DFT results

LaAg₂O₄ in C2/c, monoclinic
functional: r2SCAN
electrons per atom (filled shells, Ag 4d): 9.2
band centre from the valence band top (filled shells, Ag 4d): -4.40 eV
electrons per atom (filled shells, La 5d): 1.1
band centre from the valence band top (filled shells, La 5d): -3.48 eV
electrons per atom (filled shells, La 4f): 0.2
band centre from the valence band top (filled shells, La 4f): -2.45 eV

Y₃FeSi₃ in C2/m, monoclinic
functional: r2SCAN
electrons per atom (filled shells, Y 4d): 2.2
band centre from the Fermi level (filled shells, Y 4d): -2.10 eV
electrons per atom (filled shells, Fe 3d): 6.8
band centre from the Fermi level (filled shells, Fe 3d): -2.38 eV
electrons per atom (filled shells, Si 3p): 3.1
band centre from the Fermi level (filled shells, Si 3p): -2.76 eV

C₁₂H₈FeMoN₂O₄ in P2₁/m, monoclinic
functional: r2SCAN+rVV10
electrons per atom (filled shells, Mo 4d): 3.5
band centre from the valence band top (filled shells, Mo 4d): -6.40 eV
electrons per atom (filled shells, C 2p): 2.5
band centre from the valence band top (filled shells, C 2p): -6.52 eV
electrons per atom (filled shells, O 2p): 4.8
band centre from the valence band top (filled shells, O 2p): -4.87 eV

BaPtSn₃ in I4mm, tetragonal
functional: r2SCAN
electrons per atom (filled shells, Ba 5p): 6.0
band centre from the Fermi level (filled shells, Ba 5p): -13.94 eV
electrons per atom (filled shells, Pt 5d): 9.1
band centre from the Fermi level (filled shells, Pt 5d): -3.58 eV
electrons per atom (filled shells, Sn 5s): 1.6
band centre from the Fermi level (filled shells, Sn 5s): -7.29 eV

TmIrSn in P-62m, hexagonal
functional: r2SCAN
electrons per atom (filled shells, Tm 5d): 2.1
band centre from the Fermi level (filled shells, Tm 5d): -2.74 eV
electrons per atom (filled shells, Ir 5d): 8.2
band centre from the Fermi level (filled shells, Ir 5d): -2.54 eV
electrons per atom (filled shells, Sn 5s): 1.3
band centre from the Fermi level (filled shells, Sn 5s): -8.04 eV

La₆RuTe₅ in C2/m, monoclinic
functional: r2SCAN+rVV10
electrons per atom (filled shells, Te 5s): 1.6
band centre from the Fermi level (filled shells, Te 5s): -11.93 eV
electrons per atom (filled shells, Te 5p): 4.5
band centre from the Fermi level (filled shells, Te 5p): -3.65 eV

Ba3Al2P4 in C2/c
functional: r2SCAN+rVV10
electrons per atom (filled shells, Ba 5p): 6.0
band centre from the valence band top (filled shells, Ba 5p): -13.07 eV
electrons per atom (filled shells, Al 3p): 1.9
electrons per atom (filled shells, P 3p): 4.5
band centre from the valence band top (filled shells, P 3p): -1.72 eV

Ni₅Zn₆ in Immm, orthorhombic
functional: r2SCAN
electrons per atom (filled shells, Ni 3d): 9.1
band centre from the Fermi level (filled shells, Ni 3d): -1.82 eV
electrons per atom (filled shells, Zn 3d): 10
band centre from the Fermi level (filled shells, Zn 3d): -7.38 eV

FrGaS₂ in C2/c, monoclinic
functional: r2SCAN+rVV10
electrons per atom (filled shells, Ga 4s): 0.9
band centre from the valence band top (filled shells, Ga 4s): -6.80 eV
electrons per atom (filled shells, Ga 4p): 1.7
electrons per atom (filled shells, S 3p): 4.8
band centre from the valence band top (filled shells, S 3p): -1.46 eV

Rh₃BiH in Pm-3m, cubic
functional: r2SCAN
electrons per atom (filled shells, H 1s): 1.1
band centre from the Fermi level (filled shells, H 1s): -7.80 eV

Ba7In(BO3)6 in R-3
functional: r2SCAN
electrons per atom (filled shells, Ba 5p): 5.9
band centre from the Fermi level (filled shells, Ba 5p): -10.50 eV
electrons per atom (filled shells, In 5s): 0.6
band centre from the Fermi level (filled shells, In 5s): -6.02 eV
electrons per atom (filled shells, In 5p): 0.8
band centre from the Fermi level (filled shells, In 5p): -4.43 eV

Y2Pd3Ga4Al in P-4m2
functional: r2SCAN
electrons per atom (filled shells, Y 4d): 1.9
band centre from the Fermi level (filled shells, Y 4d): -2.31 eV
electrons per atom (filled shells, Pd 4d): 9.2
band centre from the Fermi level (filled shells, Pd 4d): -3.63 eV
electrons per atom (filled shells, Ga 4s): 1.1
band centre from the Fermi level (filled shells, Ga 4s): -6.88 eV

RbK₂AlAs₂ in Ibam, orthorhombic
functional: r2SCAN+rVV10
electrons per atom (filled shells, Rb 4p): 6.0
band centre from the valence band top (filled shells, Rb 4p): -12.44 eV
electrons per atom (filled shells, K 3p): 6.0
band centre from the valence band top (filled shells, K 3p): -14.80 eV
electrons per atom (filled shells, Al 3p): 1.9
electrons per atom (filled shells, As 4s): 1.6

C₅H₅AlBr₃N in P2₁/c, monoclinic
functional: r2SCAN+rVV10
electrons per atom (filled shells, N 2p): 3.6
band centre from the valence band top (filled shells, N 2p): -4.95 eV
electrons per atom (filled shells, H 1s): 0.7
band centre from the valence band top (filled shells, H 1s): -5.40 eV
electrons per atom (filled shells, Al 3p): 1.0
band centre from the valence band top (filled shells, Al 3p): -2.28 eV

CsLiMnI₄ in P2₁/m, monoclinic
functional: r2SCAN+U+rVV10
electrons per atom (filled shells, Cs 5p): 6.0
band centre from the valence band top (filled shells, Cs 5p): -7.76 eV
electrons per atom (filled shells, Mn 3d): 5.3
band centre from the valence band top (filled shells, Mn 3d): -3.78 eV
electrons per atom (filled shells, I 5p): 5.6
band centre from the valence band top (filled shells, I 5p): -1.57 eV

RhPd in P3m1, trigonal
functional: r2SCAN
electrons per atom (filled shells, Rh 4d): 8.1
band centre from the Fermi level (filled shells, Rh 4d): -3.01 eV
electrons per atom (filled shells, Pd 4d): 9.2
band centre from the Fermi level (filled shells, Pd 4d): -2.79 eV

CsAgCu2I4 in I222
functional: r2SCAN+rVV10
electrons per atom (filled shells, I 5p): 5.5
band centre from the valence band top (filled shells, I 5p): -2.52 eV

BaCaVO(PO₄)₂ in P2₁/c, monoclinic
functional: r2SCAN+U
electrons per atom (filled shells, O 2p): 5.1
band centre from the valence band top (filled shells, O 2p): -3.78 eV

GaZrS in P4/nmm
functional: r2SCAN
electrons per atom (filled shells, S 3p): 4.6
band centre from the Fermi level (filled shells, S 3p): -4.19 eV

Ti₃RuTe₆ in R-3, rhombohedral
functional: r2SCAN
electrons per atom (filled shells, Ti 3d): 2.9
band centre from the Fermi level (filled shells, Ti 3d): -2.30 eV
electrons per atom (filled shells, Ru 4d): 7.5
band centre from the Fermi level (filled shells, Ru 4d): -2.51 eV
electrons per atom (filled shells, Te 5s): 1.8
band centre from the Fermi level (filled shells, Te 5s): -11.85 eV

Y₆Fe₂In in Immm, orthorhombic
functional: r2SCAN
electrons per atom (filled shells, In 5p): 2.7
band centre from the Fermi level (filled shells, In 5p): -1.62 eV

La₂NiCu₃ in Pmm2, orthorhombic
functional: r2SCAN
electrons per atom (filled shells, La 5d): 2.4
band centre from the Fermi level (filled shells, La 5d): -2.31 eV
electrons per atom (filled shells, La 4f): 0.2
band centre from the Fermi level (filled shells, La 4f): -1.88 eV
electrons per atom (filled shells, Ni 3d): 8.9
band centre from the Fermi level (filled shells, Ni 3d): -1.58 eV

C6H3KN8O9 in P-1
functional: r2SCAN+rVV10
electrons per atom (filled shells, K 3p): 6.0
band centre from the valence band top (filled shells, K 3p): -10.71 eV
electrons per atom (filled shells, C 2p): 2.4
band centre from the valence band top (filled shells, C 2p): -5.20 eV
electrons per atom (filled shells, O 2p): 4.4
band centre from the valence band top (filled shells, O 2p): -3.25 eV

nowackiite (Cu₆Zn₃As₄S₁₂)
functional: r2SCAN
electrons per atom (filled shells, Cu 3d): 9.7
band centre from the valence band top (filled shells, Cu 3d): -2.18 eV
electrons per atom (filled shells, Zn 3d): 10
band centre from the valence band top (filled shells, Zn 3d): -7.64 eV
electrons per atom (filled shells, As 4s): 1.8
band centre from the valence band top (filled shells, As 4s): -11.38 eV

C24H16F4N2O4 in P-1
functional: r2SCAN+rVV10
electrons per atom (filled shells, N 2p): 3.6
band centre from the valence band top (filled shells, N 2p): -3.95 eV
electrons per atom (filled shells, F 2p): 5.2
band centre from the valence band top (filled shells, F 2p): -5.75 eV

NdMoO4Cl in Pbam
functional: r2SCAN
electrons per atom (filled shells, Nd 5d): 1.1
band centre from the valence band top (filled shells, Nd 5d): -3.28 eV
electrons per atom (filled shells, Mo 4d): 3.4
band centre from the valence band top (filled shells, Mo 4d): -4.72 eV
electrons per atom (filled shells, O 2p): 4.7
band centre from the valence band top (filled shells, O 2p): -3.03 eV

BiAuCl₆ in P-1, triclinic
functional: r2SCAN+rVV10
electrons per atom (filled shells, Bi 6s): 2.0
band centre from the valence band top (filled shells, Bi 6s): -8.73 eV
electrons per atom (filled shells, Bi 6p): 1.8
electrons per atom (filled shells, Au 5d): 9.0
band centre from the valence band top (filled shells, Au 5d): -3.62 eV
electrons per atom (filled shells, Cl 3p): 5.4

NiV2Te2O10 in P-1
functional: r2SCAN+U
electrons per atom (filled shells, Ni 3d): 8.1
band centre from the valence band top (filled shells, Ni 3d): -2.68 eV
electrons per atom (filled shells, V 3d): 2.9
band centre from the valence band top (filled shells, V 3d): -3.76 eV
electrons per atom (filled shells, Te 5s): 1.4
band centre from the valence band top (filled shells, Te 5s): -8.19 eV

RbNaCa₂I₆ in R3, rhombohedral
functional: r2SCAN+rVV10
electrons per atom (filled shells, Rb 4p): 6.0
band centre from the valence band top (filled shells, Rb 4p): -9.59 eV
electrons per atom (filled shells, I 5p): 5.7
band centre from the valence band top (filled shells, I 5p): -1.03 eV

Na₃Ca₂EuBiSb₂ in Amm2, orthorhombic
functional: r2SCAN+rVV10
electrons per atom (filled shells, Eu 5d): 1.4
electrons per atom (filled shells, Eu 4f): 7.0
band centre from the valence band top (filled shells, Eu 4f): -0.14 eV
electrons per atom (filled shells, Bi 6s): 1.7
band centre from the valence band top (filled shells, Bi 6s): -10.68 eV
electrons per atom (filled shells, Bi 6p): 4.6

MgInSn₃ in Ama2, orthorhombic
functional: r2SCAN
electrons per atom (filled shells, In 5s): 1.2
band centre from the Fermi level (filled shells, In 5s): -5.41 eV
electrons per atom (filled shells, In 5p): 2.0
band centre from the Fermi level (filled shells, In 5p): -3.16 eV
electrons per atom (filled shells, Sn 5s): 1.5
band centre from the Fermi level (filled shells, Sn 5s): -6.96 eV

C₁₅H₁₉ClO₃ in P-1, triclinic
functional: r2SCAN+rVV10
electrons per atom (filled shells, C 2p): 2.8
band centre from the valence band top (filled shells, C 2p): -4.47 eV
electrons per atom (filled shells, H 1s): 0.7
band centre from the valence band top (filled shells, H 1s): -4.88 eV
electrons per atom (filled shells, O 2p): 4.5
band centre from the valence band top (filled shells, O 2p): -3.46 eV